First-principles data

formula; space group; case; theory; remark; result
hafnium nickel tin half-Heusler; -; In(Sn) defect; r2SCAN with HSE06 band edges; -; "transition level above valence band (0/-1) 0.03 eV; transition level below conduction band (0/-1) 0.43 eV"
Zn2SeS; P3m1; N(S) defect; hybrid DFT (HSE06); -; "transition level above valence band (0/-1) 0.13 eV; transition level below conduction band (0/-1) 2.53 eV"
o-hafnium oxide; Pca2_1; Sr(Hf)-Al(Hf) associate; PBE0; "the host may rearrange around Al_Hf–Sr_Hf(+3); the host may rearrange around Al_Hf–Sr_Hf(0)"; transition level above valence band (+3/0) 0.82 eV
gamma-indium monoselenide; R3m; Br(Se) defect, position 3a, x/a = 0, y/b = 0, z/c = 0.28; r2SCAN+rVV10 with HSE06 band edges; -; "transition level above valence band (+1/0) 1.13 eV; transition level below conduction band (+1/0) 0.02 eV"
cubic perovskite strontium metasilicate; -; Li(Sr) defect; r2SCAN with HSE06 band edges; further charges may be stable; "transition level above valence band (0/-1) 0.63 eV; transition level below conduction band (0/-1) 4.09 eV"
RbPt2S3; R-3m; Cl on S's site; DD-RSH-CAM; -; "transition level above valence band (+1/0) 1.35 eV; transition level below conduction band (+1/0) 1.24 eV; transition level above valence band (0/-1) 2.11 eV; transition level below conduction band (0/-1) 0.48 eV"
Zn2SnO4 (zinc orthostannate); P4_122; F(O) defect, 8d: 0.01, 0.26, 0.76; r2SCAN with HSE06 band edges; -; "transition level above valence band (+1/0) 3.23 eV; transition level below conduction band (+1/0) 0.03 eV"
theta-alumina; -; Vac(O)-Vac(Al) associate; hybrid DFT (HSE06); -; "transition level above valence band (-1/-2) 5.30 eV; transition level below conduction band (-1/-2) 1.26 eV; transition level above valence band (-2/-3) 5.62 eV; transition level below conduction band (-2/-3) 0.95 eV"
tetradymite (Bi2Te2S); R-3m; Te(i) defect; r2SCAN+rVV10 with HSE06 band edges; further charges may be stable; "transition level above valence band (+4/+1) 0.47 eV; transition level below conduction band (+4/+1) 0.31 eV; transition level above valence band (+1/0) 0.51 eV; transition level below conduction band (+1/0) 0.27 eV"
a-Zr2Al2O7; -; Y(Zr) defect, site-averaged; DFT (r2SCAN); "the same calculation in HSE06 failed its lab check; a learned potential made the glass"; transition level above valence band (0/-1) 0.25 eV
InCuSiS4; I-4; H(i) defect; r2SCAN with HSE06 band edges; -; "transition level above valence band (+1/-1) 1.88 eV; transition level below conduction band (+1/-1) 0.83 eV"
beta-gallium oxide; C2/m; Si(Ga)-Fe(Ga) associate; hybrid DFT (HSE06); -; "transition level above valence band (+2/+1) 0.39 eV; transition level below conduction band (+2/+1) 3.79 eV; transition level above valence band (+1/0) 3.36 eV; transition level below conduction band (+1/0) 0.82 eV"